Calculations on hexagonal perovskite Ba<sub>5</sub>Nb<sub>4</sub>O<sub>15</sub>(0001) with a tetragonal LaOCl(001) overlayer with r2SCAN+rVV10 with HSE06 band edges yield a ΔE<sub>v</sub> (LaOCl relative to Ba<sub>5</sub>Nb<sub>4</sub>O<sub>15</sub>) of -1.81 eV and a ΔE<sub>c</sub> (LaOCl relative to Ba<sub>5</sub>Nb<sub>4</sub>O<sub>15</sub>) of -0.307 eV.
With r2SCAN+rVV10, we obtain for chalcopyrite AgGaTe<sub>2</sub>(110) with a chalcopyrite AgAlTe<sub>2</sub>(110) overlayer, coincidence cell 4 (remark: this method missed its lab check) a ΔE<sub>v</sub> (AgAlTe<sub>2</sub> relative to AgGaTe<sub>2</sub>) of -0.42 eV and a ΔE<sub>c</sub> (AgAlTe<sub>2</sub> relative to AgGaTe<sub>2</sub>) of 0.54 eV.
Calculations on tetragonal InGaP<sub>2</sub>(001) [zincblende (100)] with an orthorhombic SrBi<sub>2</sub>Ta<sub>2</sub>O<sub>9</sub>(100) overlayer with r2SCAN+rVV10 with HSE06 band edges yield a ΔE<sub>v</sub> (SrBi<sub>2</sub>Ta<sub>2</sub>O<sub>9</sub> relative to InGaP<sub>2</sub>) of -2.69 eV and a ΔE<sub>c</sub> (SrBi<sub>2</sub>Ta<sub>2</sub>O<sub>9</sub> relative to InGaP<sub>2</sub>) of -0.74 eV.
Calculations on orthorhombic Ag<sub>2</sub>GeS<sub>3</sub>(010) with an A-type Nd<sub>2</sub>O<sub>3</sub>(0001) overlayer with r2SCAN+rVV10 with HSE06 band edges (remark: 4f levels left out) yield a ΔE<sub>v</sub> (Nd<sub>2</sub>O<sub>3</sub> relative to Ag<sub>2</sub>GeS<sub>3</sub>) of -1.60 eV and a ΔE<sub>c</sub> (Nd<sub>2</sub>O<sub>3</sub> relative to Ag<sub>2</sub>GeS<sub>3</sub>) of 2.05 eV.
Calculations on HfO<sub>2</sub>(010) (Pbca) with an orthorhombic Gd<sub>3</sub>NbO<sub>7</sub>(010) overlayer with r2SCAN+rVV10 with HSE06 band edges (remark: 4f levels left out) yield a ΔE<sub>v</sub> (Gd<sub>3</sub>NbO<sub>7</sub> relative to HfO<sub>2</sub>) of 2.34 eV and a ΔE<sub>c</sub> (Gd<sub>3</sub>NbO<sub>7</sub> relative to HfO<sub>2</sub>) of 0.59 eV.
Calculations on orthorhombic Gd<sub>3</sub>NbO<sub>7</sub>(111) with an orthorhombic CaBr<sub>2</sub>(110) overlayer with r2SCAN+rVV10 with HSE06 band edges (remark: 4f levels left out) yield a ΔE<sub>v</sub> (CaBr<sub>2</sub> relative to Gd<sub>3</sub>NbO<sub>7</sub>) of 0.881 eV and a ΔE<sub>c</sub> (CaBr<sub>2</sub> relative to Gd<sub>3</sub>NbO<sub>7</sub>) of 2.51 eV.
With r2SCAN+rVV10 with HSE06 band edges, we obtain for trigonal SrMg<sub>2</sub>As<sub>2</sub>(0001) with a rhombohedral CrBr<sub>3</sub>(0001) overlayer a ΔE<sub>v</sub> (CrBr<sub>3</sub> relative to SrMg<sub>2</sub>As<sub>2</sub>) of -2.08 eV and a ΔE<sub>c</sub> (CrBr<sub>3</sub> relative to SrMg<sub>2</sub>As<sub>2</sub>) of -0.94 eV.
With r2SCAN+rVV10 with HSE06 band edges, we obtain for hexagonal ZnO(0001)A with a monoclinic XeF<sub>4</sub>(100) overlayer a ΔE<sub>v</sub> (XeF<sub>4</sub> relative to ZnO) of -1.27 eV and a ΔE<sub>c</sub> (XeF<sub>4</sub> relative to ZnO) of 0.854 eV.
With r2SCAN+rVV10 with HSE06 band edges, we obtain for orthorhombic CaMnO<sub>3</sub>(100) with a monoclinic ZrS<sub>3</sub>(001) overlayer a ΔE<sub>v</sub> (ZrS<sub>3</sub> relative to CaMnO<sub>3</sub>) of 0.58 eV and a ΔE<sub>c</sub> (ZrS<sub>3</sub> relative to CaMnO<sub>3</sub>) of 0.64 eV.
With r2SCAN+rVV10 with HSE06 band edges, we obtain for P212121 ZnO2H2(010) on P63/mmc MoTe2(0001) a ΔE<sub>v</sub> (ZnO<sub>2</sub>H<sub>2</sub> relative to MoTe<sub>2</sub>) of -2.30 eV and a ΔE<sub>c</sub> (ZnO<sub>2</sub>H<sub>2</sub> relative to MoTe<sub>2</sub>) of 1.41 eV.
Calculations on tetragonal GeO<sub>2</sub>(110) with a cubic CrN(100) overlayer with r2SCAN+rVV10 with HSE06 band edges yield a ΔE<sub>v</sub> (CrN relative to GeO<sub>2</sub>) of 3.11 eV and a ΔE<sub>c</sub> (CrN relative to GeO<sub>2</sub>) of 0.98 eV.
With r2SCAN+rVV10 with HSE06 band edges, we obtain for cubic CaTe(100) with a hexagonal BeO(11-20) overlayer a ΔE<sub>v</sub> (BeO relative to CaTe) of -4.21 eV and a ΔE<sub>c</sub> (BeO relative to CaTe) of 3.36 eV.
With r2SCAN+rVV10 with HSE06 band edges, we obtain for cubic ZnS(110) with a rock-salt MgO(100) overlayer a ΔE<sub>v</sub> (MgO relative to ZnS) of 0.13 eV and a ΔE<sub>c</sub> (MgO relative to ZnS) of 3.42 eV.
Calculations on Fd-3m Si(110) on R-3m Bi2Te3(0001), fit 2 with r2SCAN+rVV10 with HSE06 band edges yield a ΔE<sub>v</sub> (Si relative to Bi<sub>2</sub>Te<sub>3</sub>) of 0.00233 eV and a ΔE<sub>c</sub> (Si relative to Bi<sub>2</sub>Te<sub>3</sub>) of 0.856 eV.
Calculations on F-43m AgI(100) on I-42d CuInTe2(001), fit 3 with r2SCAN+rVV10 with dielectric-dependent hybrid r2SCAN band edges (remark: not checked against measurements) yield a ΔE<sub>v</sub> (AgI relative to CuInTe<sub>2</sub>) of -1.11 eV and a ΔE<sub>c</sub> (AgI relative to CuInTe<sub>2</sub>) of 1.08 eV.
With r2SCAN+rVV10, we obtain for cubic SiGe(110) with a tetragonal AlInP<sub>2</sub>(100) [zincblende (110)] overlayer (remark: not checked against measurements) a ΔE<sub>v</sub> (AlInP<sub>2</sub> relative to SiGe) of -0.96 eV and a ΔE<sub>c</sub> (AlInP<sub>2</sub> relative to SiGe) of 0.16 eV.
With r2SCAN+rVV10 with HSE06 band edges, we obtain for rhombohedral CaSnF<sub>6</sub>(01-12) with a trigonal CaMg<sub>2</sub>N<sub>2</sub>(0001) overlayer a ΔE<sub>v</sub> (CaMg<sub>2</sub>N<sub>2</sub> relative to CaSnF<sub>6</sub>) of 6.03 eV and a ΔE<sub>c</sub> (CaMg<sub>2</sub>N<sub>2</sub> relative to CaSnF<sub>6</sub>) of 1.36 eV.
Calculations on C2/m Al2O3(100) on I-42d AgAlS2(101) with r2SCAN+rVV10 with HSE06 band edges yield a ΔE<sub>v</sub> (Al<sub>2</sub>O<sub>3</sub> relative to AgAlS<sub>2</sub>) of -2.68 eV and a ΔE<sub>c</sub> (Al<sub>2</sub>O<sub>3</sub> relative to AgAlS<sub>2</sub>) of 0.765 eV.
Calculations on double perovskite Ca<sub>3</sub>WO<sub>6</sub>(001) with a cubic ZnSe(100) overlayer, coincidence cell 3 with r2SCAN+rVV10 with HSE06 band edges yield a ΔE<sub>v</sub> (ZnSe relative to Ca<sub>3</sub>WO<sub>6</sub>) of 2.15 eV and a ΔE<sub>c</sub> (ZnSe relative to Ca<sub>3</sub>WO<sub>6</sub>) of -0.130 eV.
With r2SCAN+rVV10 with HSE06 band edges, we obtain for orthorhombic La<sub>2</sub>TiO<sub>5</sub>(001) with a monoclinic Ga<sub>2</sub>Se<sub>3</sub>(010) overlayer a ΔE<sub>v</sub> (Ga<sub>2</sub>Se<sub>3</sub> relative to La<sub>2</sub>TiO<sub>5</sub>) of 1.80 eV and a ΔE<sub>c</sub> (Ga<sub>2</sub>Se<sub>3</sub> relative to La<sub>2</sub>TiO<sub>5</sub>) of -1.24 eV.
With HSE06 hybrid DFT, we obtain for cubic CuI(100) with a tetragonal CdSnP<sub>2</sub>(100) overlayer, coincidence cell 2 (remark: not checked against measurements) a ΔE<sub>v</sub> (CdSnP<sub>2</sub> relative to CuI) of 0.20 eV and a ΔE<sub>c</sub> (CdSnP<sub>2</sub> relative to CuI) of -1.14 eV.
With r2SCAN+rVV10 with HSE06 band edges, we obtain for tetragonal CsAuCl<sub>3</sub>(001) with a tetragonal Zr<sub>3</sub>GeO<sub>8</sub>(001) overlayer a ΔE<sub>v</sub> (Zr<sub>3</sub>GeO<sub>8</sub> relative to CsAuCl<sub>3</sub>) of -2.24 eV and a ΔE<sub>c</sub> (Zr<sub>3</sub>GeO<sub>8</sub> relative to CsAuCl<sub>3</sub>) of 2.63 eV.
Calculations on hexagonal YCuO<sub>2</sub>(11-20) with an orthorhombic CaNb<sub>2</sub>O<sub>4</sub>(100) overlayer with r2SCAN+rVV10 with HSE06 band edges yield a ΔE<sub>v</sub> (CaNb<sub>2</sub>O<sub>4</sub> relative to YCuO<sub>2</sub>) of 2.13 eV and a ΔE<sub>c</sub> (CaNb<sub>2</sub>O<sub>4</sub> relative to YCuO<sub>2</sub>) of 0.290 eV.
Calculations on tetragonal Sr<sub>4</sub>As<sub>2</sub>O(110) with a tetragonal MgF<sub>2</sub>(110) overlayer with r2SCAN+rVV10 with HSE06 band edges yield a ΔE<sub>v</sub> (MgF<sub>2</sub> relative to Sr<sub>4</sub>As<sub>2</sub>O) of -7.09 eV and a ΔE<sub>c</sub> (MgF<sub>2</sub> relative to Sr<sub>4</sub>As<sub>2</sub>O) of 0.798 eV.
Calculations on F-43m ZnS(100) on P-4m2 AlInAs2(001) [zincblende (100)] with r2SCAN+rVV10 with HSE06 band edges yield a ΔE<sub>v</sub> (ZnS relative to AlInAs<sub>2</sub>) of -1.01 eV and a ΔE<sub>c</sub> (ZnS relative to AlInAs<sub>2</sub>) of 1.00 eV.
Calculations on cubic SrO(100) with a cubic SrS(100) overlayer with r2SCAN+rVV10 with HSE06 band edges yield a ΔE<sub>v</sub> (SrS relative to SrO) of 0.20 eV and a ΔE<sub>c</sub> (SrS relative to SrO) of -1.15 eV.
With r2SCAN+rVV10 with HSE06 band edges, we obtain for rhombohedral BaSnF6(11-20) on a rhombohedral Bi2Se3(0001) substrate a ΔE<sub>v</sub> (BaSnF<sub>6</sub> relative to Bi<sub>2</sub>Se<sub>3</sub>) of -5.35 eV.
Calculations on tetragonal CuInS<sub>2</sub>(110) with an orthorhombic CaTiO<sub>3</sub>(001) overlayer with r2SCAN+rVV10 with HSE06 band edges yield a ΔE<sub>v</sub> (CaTiO<sub>3</sub> relative to CuInS<sub>2</sub>) of -2.53 eV and a ΔE<sub>c</sub> (CaTiO<sub>3</sub> relative to CuInS<sub>2</sub>) of 0.21 eV.
With r2SCAN+rVV10 with HSE06 band edges, we obtain for monoclinic ZrS<sub>3</sub>(001) with a cubic MgRh<sub>2</sub>O<sub>4</sub>(110) overlayer a ΔE<sub>v</sub> (MgRh<sub>2</sub>O<sub>4</sub> relative to ZrS<sub>3</sub>) of 0.44 eV and a ΔE<sub>c</sub> (MgRh<sub>2</sub>O<sub>4</sub> relative to ZrS<sub>3</sub>) of 1.59 eV.
With r2SCAN+rVV10 with HSE06 band edges, we obtain for Fm-3m LaN(100) on P-4m2 CdZnTe2(100) [zincblende (110)] a ΔE<sub>v</sub> (LaN relative to CdZnTe<sub>2</sub>) of 0.101 eV and a ΔE<sub>c</sub> (LaN relative to CdZnTe<sub>2</sub>) of -0.787 eV.
With r2SCAN+rVV10, we obtain for tetragonal ZnGeAs<sub>2</sub>(110) with a tetragonal AgInS<sub>2</sub>(110) overlayer (remark: not checked against measurements) a ΔE<sub>v</sub> (AgInS<sub>2</sub> relative to ZnGeAs<sub>2</sub>) of -0.75 eV and a ΔE<sub>c</sub> (AgInS<sub>2</sub> relative to ZnGeAs<sub>2</sub>) of -0.56 eV.
With r2SCAN+rVV10 with HSE06 band edges, we obtain for Pnma LaGaO3(100) on Ia-3 La2O3(110) a ΔE<sub>v</sub> (LaGaO<sub>3</sub> relative to La<sub>2</sub>O<sub>3</sub>) of -0.30 eV and a ΔE<sub>c</sub> (LaGaO<sub>3</sub> relative to La<sub>2</sub>O<sub>3</sub>) of 0.30 eV.